ScNi2Ge2(100) slab in #139, film 3.9 angstroms in thickness
functional: PBEsol+DMFT
γ: 9.865 mJ/(mol K²)

ZrTiCSe in #186
functional: r2SCAN
E_hull: 28 meV per atom
cohesion energy: 6.41 eV per atom
density of states at the Fermi level: 0.23 per eV per atom
bare electronic specific heat coefficient γ: 2.16 mJ/(mol K²)
calculated density: 6.38 g/cc

alpha-cristobalite SiO2 in P41212
functional: r2SCAN
vibrational entropy S_vib at T = 50 K: 3.9 J/(mol K)
vibrational entropy S_vib at T = 100 K: 11.1 J/(mol K)
vibrational entropy S_vib at T = 200 K: 27.9 J/(mol K)
vibrational entropy S_vib at T = 298 K: 43.2 J/(mol K)
vibrational entropy S_vib at T = 600 K: 80.7 J/(mol K)
vibrational entropy S_vib at T = 1000 K: 114.3 J/(mol K)
measured: standard entropy = 42.7 J/(mol K) (α-cristobalite, 298.15 K)

ScTiPt2 in Pmma
functional: r2SCAN
E_hull: 56 meV per atom
cohesion energy: 6.13 eV per atom
density of states at the Fermi level: 0.58 per eV per atom
bare electronic specific heat coefficient γ: 5.44 mJ/(mol K²)
calculated density: 12.12 g/cc
spin-orbit-corrected formation energy per atom: -1.102 eV per atom

SrZrNbIr2 in #119
functional: r2SCAN
E_hull: 14 meV per atom
cohesion energy: 6.25 eV per atom
density of states at the Fermi level: 0.55 per eV per atom
bare electronic specific heat coefficient γ: 6.50 mJ/(mol K²)
calculated density: 9.86 g/cc
spin-orbit-corrected formation energy per atom: -0.621 eV per atom

Ba3Al2Ge2 in #71
functional: r2SCAN
E_hull: 0.0 meV per atom
cohesion energy: 3.59 eV per atom
density of states at the Fermi level: 0.37 per eV per atom
bare electronic specific heat coefficient γ: 6.16 mJ/(mol K²)
calculated density: 4.51 g/cc

Sc3Zn4Ga2 in #12
functional: r2SCAN
E_hull: 20 meV per atom
cohesion energy: 3.15 eV per atom
density of states at the Fermi level: 0.46 per eV per atom
bare electronic specific heat coefficient γ: 9.81 mJ/(mol K²)
calculated density: 5.75 g/cc

BaNiIn2 in Cmcm
functional: r2SCAN
E_hull: 93 meV per atom
cohesion energy: 3.27 eV per atom
density of states at the Fermi level: 0.53 per eV per atom
bare electronic specific heat coefficient γ: 4.96 mJ/(mol K²)
calculated density: 6.82 g/cc

LuNi3Si2 in #191, biaxial ε∥ = +1%, (0001) plane
functional: PBEsol+DMFT
γ: 9.228 mJ/(mol K²)

La10In3As3 in #189
functional: r2SCAN
E_hull: 108 meV per atom
cohesion energy: 4.31 eV per atom
density of states at the Fermi level: 0.75 per eV per atom
bare electronic specific heat coefficient γ: 28.3 mJ/(mol K²)
calculated density: 6.38 g/cc

HfFeNiAl in #216
functional: r2SCAN
E_hull: 88 meV per atom
cohesion energy: 5.25 eV per atom
density of states at the Fermi level: 0.42 per eV per atom
bare electronic specific heat coefficient γ: 4.00 mJ/(mol K²)
calculated density: 9.58 g/cc
spin-orbit-corrected formation energy per atom: -0.434 eV per atom

RbAg2SnCl8 in #2
functional: r2SCAN+rVV10
E_hull: 77 meV per atom
cohesion energy: 2.89 eV per atom
density of states at the Fermi level: 0.14 per eV per atom
bare electronic specific heat coefficient γ: 4.0 mJ/(mol K²)
calculated density: 3.74 g/cc
spin-orbit-corrected formation energy per atom: -1.123 eV per atom

CaB2C16 in #65
functional: r2SCAN, quasi-harmonic to first order, at constant pressure, with the electrons' part, if any
r2SCAN isobaric heat capacity at 300 K: 182 J/(mol K)

amorphous Si56Mg44 oxide
functional: r2SCAN+rVV10
remark: a learned potential made the glass
vibrational entropy S_vib at 300 K: 1.79 k_B per atom
zero-point energy (ZPE): 93.1 meV per atom

V2Mo in #69
functional: PBEsol+DMFT
γ: 9.525 mJ/(mol K²)

TlSrPS4 in Pnma
functional: r2SCAN+rVV10
vibrational entropy S_vib at T = 50 K: 47.6 J/(mol K)
vibrational entropy S_vib at T = 100 K: 104.3 J/(mol K)
vibrational entropy S_vib at T = 200 K: 188.3 J/(mol K)
vibrational entropy S_vib at T = 298 K: 247.1 J/(mol K)
vibrational entropy S_vib at T = 600 K: 361.2 J/(mol K)
vibrational entropy S_vib at T = 1000 K: 448.7 J/(mol K)